Calculated properties

monoclinic Mo<sub>2</sub>O<sub>2</sub>(PO<sub>4</sub>)(P<sub>2</sub>O<sub>7</sub>) (Cc) by r2SCAN+U => ΔE<sub>hull</sub> 10 meV/atom, crystallographic density D<sub>x</sub> 2.93 g/cm^3